Calculated properties

monoclinic MnFeO<sub>3</sub> (Cc, No. 9) by r2SCAN+U => theoretical least direct gap 1.55 eV
NaGe (C2/c) by HSE06 => theoretical least direct gap 1.32 eV
O3-type KCrO<sub>2</sub> by HSE06 => theoretical least direct gap 4.97 eV
tetragonal KYF<sub>4</sub> (I4<sub>1</sub>/amd, No. 141) by HSE06 => theoretical least direct gap 9.35 eV
delta-LiAlO<sub>2</sub> by r2SCAN0 => theoretical least direct gap 10.01 eV, density 3.61 g/cm³, energy above competing phases 31 meV/atom; vs lab value: density 3.51 g/cm³ (δ)
K2Tl2Al3F13 (P21/c) by r2SCAN+rVV10 => theoretical least direct gap 5.18 eV
orthorhombic SnO (Cmce, No. 64) by HSE06 => theoretical least direct gap 2.50 eV; vs lab value: SnO (P4/nmm): smallest direct gap 2.27 eV
orthorhombic PbBr<sub>2</sub>O<sub>4</sub> (Fddd, No. 70) by HSE06 => theoretical least direct gap 2.75 eV